Computed values

## Au3Co3Mn2 [Pmmm]
PBEsol results
cell volume V: 107.9 Å³
number of atoms in the cell: 8

## Cd3AuRh4 [P4/mmm]
r2SCAN results
cell volume V (Z = 1): 130.0 Å³

## NiSc2S [Cmcm]
r2SCAN results
cell volume V: 275.2 Å³
number of formula units Z: 4

## Cd5SSe3Te [R3m]
PBE0+SOC results
cell volume V (hexagonal axes, 30 atoms): 880.6 Å³

## famatinite (Cu3SbS4)
r2SCAN results
cell volume V (16 atoms): 309.4 Å³
volume per atom: 19.34 Å³

## ordered HfS1.5Se0.5 [C2/m]
rev-vdW-DF2 results
cell volume V: 561.0 Å³
number of atoms in the cell: 24

## Co3PtNi2 [P3m1]
PBEsol results
cell volume V (Z = 1): 68.57 Å³
volume per atom: 11.43 Å³

## SnFeSe2O6 [P-1]
r2SCAN+U+rVV10 results
cell volume V: 1144 Å³
number of formula units Z: 8